Task: estimate the r2SCAN+rVV10 result for amorphous Hf47Zr40Ti13 oxide (remark: a learned potential made the glass; this method failed its lab check; its conductivities tend to be low).
Answer: 600 K thermal conductivity by the Allen-Feldman (AF) method 1.13 W m⁻¹ K⁻¹

Task: estimate the r2SCAN+rVV10 result for amorphous In9Se91 (remark: a learned potential made the glass; this method failed its lab check; its conductivities tend to be low).
Answer: 100 K thermal conductivity by the Allen-Feldman (AF) method 0.126 W m⁻¹ K⁻¹, 150 K thermal conductivity by the Allen-Feldman (AF) method 0.132 W m⁻¹ K⁻¹, 200 K thermal conductivity by the Allen-Feldman (AF) method 0.134 W m⁻¹ K⁻¹, 250 K thermal conductivity by the Allen-Feldman (AF) method 0.135 W m⁻¹ K⁻¹, 400 K thermal conductivity by the Allen-Feldman (AF) method 0.137 W m⁻¹ K⁻¹ and 500 K thermal conductivity by the Allen-Feldman (AF) method 0.137 W m⁻¹ K⁻¹

Task: estimate the r2SCAN+rVV10 result for glassy Ti0.62Nb0.23Sc0.1Zr0.05O2.065 (remark: a learned potential made the glass; this method failed its lab check; its conductivities tend to be low).
Answer: 100 K thermal conductivity by the Allen-Feldman (AF) method 0.508 W m⁻¹ K⁻¹, 150 K thermal conductivity by the Allen-Feldman (AF) method 0.739 W m⁻¹ K⁻¹, 200 K thermal conductivity by the Allen-Feldman (AF) method 0.906 W m⁻¹ K⁻¹, 250 K thermal conductivity by the Allen-Feldman (AF) method 1.02 W m⁻¹ K⁻¹, 400 K thermal conductivity by the Allen-Feldman (AF) method 1.22 W m⁻¹ K⁻¹ and 500 K thermal conductivity by the Allen-Feldman (AF) method 1.28 W m⁻¹ K⁻¹

Task: estimate the r2SCAN+rVV10 result for glassy Sn0.4In0.28Al0.25Ga0.07O1.7 (remark: a learned potential made the glass; this method failed its lab check; its conductivities tend to be low).
Answer: 100 K thermal conductivity by the Allen-Feldman (AF) method 0.411 W m⁻¹ K⁻¹, 150 K thermal conductivity by the Allen-Feldman (AF) method 0.562 W m⁻¹ K⁻¹, 200 K thermal conductivity by the Allen-Feldman (AF) method 0.672 W m⁻¹ K⁻¹, 250 K thermal conductivity by the Allen-Feldman (AF) method 0.752 W m⁻¹ K⁻¹, 400 K thermal conductivity by the Allen-Feldman (AF) method 0.880 W m⁻¹ K⁻¹ and 500 K thermal conductivity by the Allen-Feldman (AF) method 0.919 W m⁻¹ K⁻¹

Task: estimate the r2SCAN+rVV10 result for glassy Se0.6As0.2Sb0.2 (remark: a learned potential made the glass; this method failed its lab check; its conductivities tend to be low).
Answer: 600 K thermal conductivity by the Allen-Feldman (AF) method 0.162 W m⁻¹ K⁻¹

Q: What does r2SCAN+rVV10 give for amorphous Si76H24 at 2.240 g/cm³ (remark: a learned potential made the glass; this method failed its lab check; its conductivities tend to be low)?
A: The 600 K thermal conductivity by the Allen-Feldman (AF) method is 0.639 W m⁻¹ K⁻¹.

Q: What does r2SCAN+rVV10 give for glassy Si0.94Zr0.06O2 (remark: a learned potential made the glass; this method failed its lab check; its conductivities tend to be low)?
A: The 100 K thermal conductivity by the Allen-Feldman (AF) method is 0.455 W m⁻¹ K⁻¹, the 150 K thermal conductivity by the Allen-Feldman (AF) method is 0.623 W m⁻¹ K⁻¹, the 200 K thermal conductivity by the Allen-Feldman (AF) method is 0.740 W m⁻¹ K⁻¹, the 250 K thermal conductivity by the Allen-Feldman (AF) method is 0.824 W m⁻¹ K⁻¹, the 400 K thermal conductivity by the Allen-Feldman (AF) method is 0.975 W m⁻¹ K⁻¹ and the 500 K thermal conductivity by the Allen-Feldman (AF) method is 1.03 W m⁻¹ K⁻¹.

Q: What does r2SCAN+rVV10 give for glassy Si0.61Y0.39OxNy (N/(N+O) = 0.17) (remark: a learned potential made the glass; this method failed its lab check; its conductivities tend to be low)?
A: The 600 K thermal conductivity by the Allen-Feldman (AF) method is 0.918 W m⁻¹ K⁻¹.

Task: estimate the r2SCAN+rVV10 result for glassy As0.4Se0.4Ge0.2 (remark: a learned potential made the glass; this method failed its lab check; its conductivities tend to be low).
Answer: 600 K thermal conductivity by the Allen-Feldman (AF) method 0.167 W m⁻¹ K⁻¹

Task: estimate the r2SCAN+rVV10 result for non-crystalline Al0.53Hf0.47O1.73 (remark: a learned potential made the glass; this method failed its lab check; its conductivities tend to be low).
Answer: 600 K thermal conductivity by the Allen-Feldman (AF) method 1.12 W m⁻¹ K⁻¹

Q: What does r2SCAN+rVV10 give for glassy Ta0.27Te0.73O2.135 (remark: a learned potential made the glass; this method failed its lab check; its conductivities tend to be low)?
A: The 600 K thermal conductivity by the Allen-Feldman (AF) method is 0.637 W m⁻¹ K⁻¹.

Task: estimate the r2SCAN+rVV10 result for amorphous Al75Zr20Ti5 oxide (remark: a learned potential made the glass; this method failed its lab check; its conductivities tend to be low).
Answer: 100 K thermal conductivity by the Allen-Feldman (AF) method 0.496 W m⁻¹ K⁻¹, 150 K thermal conductivity by the Allen-Feldman (AF) method 0.770 W m⁻¹ K⁻¹, 200 K thermal conductivity by the Allen-Feldman (AF) method 0.981 W m⁻¹ K⁻¹, 250 K thermal conductivity by the Allen-Feldman (AF) method 1.14 W m⁻¹ K⁻¹, 400 K thermal conductivity by the Allen-Feldman (AF) method 1.40 W m⁻¹ K⁻¹ and 500 K thermal conductivity by the Allen-Feldman (AF) method 1.49 W m⁻¹ K⁻¹

Q: What does r2SCAN+rVV10 give for amorphous Nb59Ti18Ba13Si10 oxide (remark: a learned potential made the glass; this method failed its lab check; its conductivities tend to be low)?
A: The 600 K thermal conductivity by the Allen-Feldman (AF) method is 0.865 W m⁻¹ K⁻¹.

Task: estimate the r2SCAN+rVV10 result for glassy Ti0.47La0.2Al0.18Nb0.15O1.885 (remark: a learned potential made the glass; this method failed its lab check; its conductivities tend to be low).
Answer: 100 K thermal conductivity by the Allen-Feldman (AF) method 0.416 W m⁻¹ K⁻¹, 150 K thermal conductivity by the Allen-Feldman (AF) method 0.600 W m⁻¹ K⁻¹, 200 K thermal conductivity by the Allen-Feldman (AF) method 0.734 W m⁻¹ K⁻¹, 250 K thermal conductivity by the Allen-Feldman (AF) method 0.832 W m⁻¹ K⁻¹, 400 K thermal conductivity by the Allen-Feldman (AF) method 0.993 W m⁻¹ K⁻¹ and 500 K thermal conductivity by the Allen-Feldman (AF) method 1.04 W m⁻¹ K⁻¹

Task: estimate the r2SCAN+rVV10 result for amorphous Ge39Te61 (remark: a learned potential made the glass; this method failed its lab check; its conductivities tend to be low).
Answer: 600 K thermal conductivity by the Allen-Feldman (AF) method 0.156 W m⁻¹ K⁻¹

Task: estimate the r2SCAN+rVV10 result for glassy Zn0.65In0.14Ge0.13Si0.08O1.28 (remark: a learned potential made the glass; this method failed its lab check; its conductivities tend to be low).
Answer: 600 K thermal conductivity by the Allen-Feldman (AF) method 0.800 W m⁻¹ K⁻¹

Task: estimate the r2SCAN+rVV10 result for glassy Si0.7Al0.3OxNy (N/(N+O) = 0.32) (remark: a learned potential made the glass; this method failed its lab check; its conductivities tend to be low).
Answer: 600 K thermal conductivity by the Allen-Feldman (AF) method 1.44 W m⁻¹ K⁻¹

Task: estimate the r2SCAN+rVV10 result for amorphous Hf89Zr11 oxide (remark: a learned potential made the glass; this method failed its lab check; its conductivities tend to be low).
Answer: 600 K thermal conductivity by the Allen-Feldman (AF) method 1.03 W m⁻¹ K⁻¹

Q: What does r2SCAN+rVV10 give for glassy Ta0.43Zr0.43Y0.14O2.145 (remark: a learned potential made the glass; this method failed its lab check; its conductivities tend to be low)?
A: The 100 K thermal conductivity by the Allen-Feldman (AF) method is 0.411 W m⁻¹ K⁻¹, the 150 K thermal conductivity by the Allen-Feldman (AF) method is 0.567 W m⁻¹ K⁻¹, the 200 K thermal conductivity by the Allen-Feldman (AF) method is 0.682 W m⁻¹ K⁻¹, the 250 K thermal conductivity by the Allen-Feldman (AF) method is 0.765 W m⁻¹ K⁻¹, the 400 K thermal conductivity by the Allen-Feldman (AF) method is 0.900 W m⁻¹ K⁻¹ and the 500 K thermal conductivity by the Allen-Feldman (AF) method is 0.943 W m⁻¹ K⁻¹.

Q: What does r2SCAN+rVV10 give for glassy Zr0.53Sr0.47OxNy (N/(N+O) = 0.17) (remark: a learned potential made the glass; this method failed its lab check; its conductivities tend to be low)?
A: The 100 K thermal conductivity by the Allen-Feldman (AF) method is 0.423 W m⁻¹ K⁻¹, the 150 K thermal conductivity by the Allen-Feldman (AF) method is 0.551 W m⁻¹ K⁻¹, the 200 K thermal conductivity by the Allen-Feldman (AF) method is 0.637 W m⁻¹ K⁻¹, the 250 K thermal conductivity by the Allen-Feldman (AF) method is 0.695 W m⁻¹ K⁻¹, the 400 K thermal conductivity by the Allen-Feldman (AF) method is 0.782 W m⁻¹ K⁻¹ and the 500 K thermal conductivity by the Allen-Feldman (AF) method is 0.807 W m⁻¹ K⁻¹.

Task: estimate the r2SCAN+rVV10 result for amorphous Hf51Zr40Sr9 oxide (remark: a learned potential made the glass; this method failed its lab check; its conductivities tend to be low).
Answer: 100 K thermal conductivity by the Allen-Feldman (AF) method 0.418 W m⁻¹ K⁻¹, 150 K thermal conductivity by the Allen-Feldman (AF) method 0.582 W m⁻¹ K⁻¹, 200 K thermal conductivity by the Allen-Feldman (AF) method 0.704 W m⁻¹ K⁻¹, 250 K thermal conductivity by the Allen-Feldman (AF) method 0.790 W m⁻¹ K⁻¹, 400 K thermal conductivity by the Allen-Feldman (AF) method 0.928 W m⁻¹ K⁻¹ and 500 K thermal conductivity by the Allen-Feldman (AF) method 0.970 W m⁻¹ K⁻¹

Q: What does r2SCAN+rVV10 give for amorphous C86H14 at 2.292 g/cm³ (remark: a learned potential made the glass; this method failed its lab check; its conductivities tend to be low)?
A: The 100 K thermal conductivity by the Allen-Feldman (AF) method is 0.432 W m⁻¹ K⁻¹, the 150 K thermal conductivity by the Allen-Feldman (AF) method is 0.764 W m⁻¹ K⁻¹, the 200 K thermal conductivity by the Allen-Feldman (AF) method is 1.09 W m⁻¹ K⁻¹, the 250 K thermal conductivity by the Allen-Feldman (AF) method is 1.37 W m⁻¹ K⁻¹, the 400 K thermal conductivity by the Allen-Feldman (AF) method is 1.99 W m⁻¹ K⁻¹ and the 500 K thermal conductivity by the Allen-Feldman (AF) method is 2.24 W m⁻¹ K⁻¹.

Task: estimate the r2SCAN+rVV10 result for glassy La0.4Al0.38Ge0.22O1.61 (remark: a learned potential made the glass; this method failed its lab check; its conductivities tend to be low).
Answer: 600 K thermal conductivity by the Allen-Feldman (AF) method 0.806 W m⁻¹ K⁻¹

Task: estimate the r2SCAN+rVV10 result for glassy Ge14S16Sb20Se50 (remark: a learned potential made the glass; this method failed its lab check; its conductivities tend to be low).
Answer: 600 K thermal conductivity by the Allen-Feldman (AF) method 0.153 W m⁻¹ K⁻¹

Q: What does r2SCAN+rVV10 give for glassy As44Ga20Se36 (remark: a learned potential made the glass; this method failed its lab check; its conductivities tend to be low)?
A: The 600 K thermal conductivity by the Allen-Feldman (AF) method is 0.177 W m⁻¹ K⁻¹.

Q: What does r2SCAN+rVV10 give for glassy In0.46Ga0.27Zn0.27O1.365 (remark: a learned potential made the glass; this method failed its lab check; its conductivities tend to be low)?
A: The 100 K thermal conductivity by the Allen-Feldman (AF) method is 0.459 W m⁻¹ K⁻¹, the 150 K thermal conductivity by the Allen-Feldman (AF) method is 0.597 W m⁻¹ K⁻¹, the 200 K thermal conductivity by the Allen-Feldman (AF) method is 0.689 W m⁻¹ K⁻¹, the 250 K thermal conductivity by the Allen-Feldman (AF) method is 0.752 W m⁻¹ K⁻¹, the 400 K thermal conductivity by the Allen-Feldman (AF) method is 0.846 W m⁻¹ K⁻¹ and the 500 K thermal conductivity by the Allen-Feldman (AF) method is 0.874 W m⁻¹ K⁻¹.

Q: What does r2SCAN+rVV10 give for glassy Hf0.82La0.18O1.91 (remark: a learned potential made the glass; this method failed its lab check; its conductivities tend to be low)?
A: The 600 K thermal conductivity by the Allen-Feldman (AF) method is 0.929 W m⁻¹ K⁻¹.

Task: estimate the r2SCAN+rVV10 result for glassy Ge38In12Te50 (remark: a learned potential made the glass; this method failed its lab check; its conductivities tend to be low).
Answer: 100 K thermal conductivity by the Allen-Feldman (AF) method 0.152 W m⁻¹ K⁻¹, 150 K thermal conductivity by the Allen-Feldman (AF) method 0.159 W m⁻¹ K⁻¹, 200 K thermal conductivity by the Allen-Feldman (AF) method 0.162 W m⁻¹ K⁻¹, 250 K thermal conductivity by the Allen-Feldman (AF) method 0.163 W m⁻¹ K⁻¹, 400 K thermal conductivity by the Allen-Feldman (AF) method 0.165 W m⁻¹ K⁻¹ and 500 K thermal conductivity by the Allen-Feldman (AF) method 0.165 W m⁻¹ K⁻¹

Task: estimate the r2SCAN+rVV10 result for glassy Si0.72Al0.28OxNy (N/(N+O) = 0.37) (remark: a learned potential made the glass; this method failed its lab check; its conductivities tend to be low).
Answer: 100 K thermal conductivity by the Allen-Feldman (AF) method 0.465 W m⁻¹ K⁻¹, 150 K thermal conductivity by the Allen-Feldman (AF) method 0.714 W m⁻¹ K⁻¹, 200 K thermal conductivity by the Allen-Feldman (AF) method 0.899 W m⁻¹ K⁻¹, 250 K thermal conductivity by the Allen-Feldman (AF) method 1.04 W m⁻¹ K⁻¹, 400 K thermal conductivity by the Allen-Feldman (AF) method 1.28 W m⁻¹ K⁻¹ and 500 K thermal conductivity by the Allen-Feldman (AF) method 1.36 W m⁻¹ K⁻¹

Task: estimate the r2SCAN+rVV10 result for glassy La0.71Ti0.15Y0.14O1.575 (remark: a learned potential made the glass; this method failed its lab check; its conductivities tend to be low).
Answer: 600 K thermal conductivity by the Allen-Feldman (AF) method 0.846 W m⁻¹ K⁻¹

Q: What does r2SCAN+rVV10 give for glassy Hf0.54Zr0.46OxNy (N/(N+O) = 0.5) (remark: a learned potential made the glass; this method failed its lab check; its conductivities tend to be low)?
A: The 100 K thermal conductivity by the Allen-Feldman (AF) method is 0.427 W m⁻¹ K⁻¹, the 150 K thermal conductivity by the Allen-Feldman (AF) method is 0.592 W m⁻¹ K⁻¹, the 200 K thermal conductivity by the Allen-Feldman (AF) method is 0.717 W m⁻¹ K⁻¹, the 250 K thermal conductivity by the Allen-Feldman (AF) method is 0.808 W m⁻¹ K⁻¹, the 400 K thermal conductivity by the Allen-Feldman (AF) method is 0.955 W m⁻¹ K⁻¹ and the 500 K thermal conductivity by the Allen-Feldman (AF) method is 1.00 W m⁻¹ K⁻¹.

Task: estimate the r2SCAN+rVV10 result for amorphous Si75Ti25 oxide (remark: a learned potential made the glass; this method failed its lab check; its conductivities tend to be low).
Answer: 600 K thermal conductivity by the Allen-Feldman (AF) method 1.06 W m⁻¹ K⁻¹